First-principles data

Compound	Space group	System	Theory	Result
SrCaPtAl	R3m	-	r2SCAN+rVV10	Fermi-level DOS including spin-orbit effects 0.76 per eV per atom
Pd₂Au₆Ga	P1̄	-	r²SCAN	Pd 4d orbital occupancy per atom 9.4; DOS-weighted average of E − E_F over occupied Pd 4d states -2.42 eV; Au 5d orbital occupancy per atom 9.7; DOS-weighted average of E − E_F over occupied Au 5d states -4.43 eV; Ga 4s orbital occupancy per atom 1.4; DOS-weighted average of E − E_F over occupied Ga 4s states -6.74 eV
Cu₃AlSe₄	I4̄2m	-	r²SCAN	r2SCAN electron-phonon resistivity at 300 K in the lowest-resistivity direction, including any SOC correction 37.49 micro-ohm cm
Y₂Ir₃PdGe₄	P4̄m2	-	r²SCAN	absorption cross section per particle volume (C_abs/V) for a small sphere immersed in water, 400 to 700 nm 22 μm²/μm³; absorption cross section per particle volume (C_abs/V) for a small sphere immersed in water, 700 to 1350 nm 5.3 μm²/μm³
Cu₂Te₃	R3̄m	-	r2SCAN+rVV10	d_NN(Cu–Te) 2.62 Å
Hg₀.₃₇₅Cd₀.₆₂₅Se/Al₀.₀₆₂₅Ga₀.₉₃₇₅Sb heterojunction, pseudomorphic on GaSb(110)	-	-	HSE06 with spin–orbit coupling	E_v(Hg₀.₃₇₅Cd₀.₆₂₅Se) - E_v(Al₀.₀₆₂₅Ga₀.₉₃₇₅Sb) -1.059 eV; calculated energy gap of Hg₀.₃₇₅Cd₀.₆₂₅Se 0.705 eV; calculated energy gap of Al₀.₀₆₂₅Ga₀.₉₃₇₅Sb 0.640 eV
RhSn₂	I4/mcm	ε_biax = +1% in the (110) plane	MACE-MPA-0 (machine-learned potential)	min. optical phonon freq. at Γ (imag. as negative) 81.71 cm-1
RbKH₂Cl₄	I422	-	r²SCAN	d_NN(H–Cl) 1.56 Å; d_NN(K–Cl) 3.34 Å; d_NN(Rb–Cl) 3.34 Å
thallium gallium diselenide (TlGaSe₂)	I4/mcm	(100) facet	r2SCAN+rVV10	surface formation energy 0.3 J/m^2
Hf₂Co₃Sn₂	R3m	-	r²SCAN	shear modulus μ 80.1 GPa; Young's modulus E 203 GPa; Poisson ratio 0.27; ρ_calc 11.1 g/cm^3; hydrostatic bulk modulus 147 GPa; A^U 0.03
Y₈Ge₅Se	I4̄	-	r²SCAN	elastic constant C11 131 GPa; elastic constant C12 48.2 GPa; elastic constant C13 37.4 GPa; elastic constant C33 131 GPa; elastic constant C44 31.1 GPa; elastic constant C66 30.6 GPa
CaRh2Ga2	P4/mbm	-	r²SCAN	d_NN(Rh–Ga) 2.60 Å; Ca–Ca nearest-neighbor distance 2.92 Å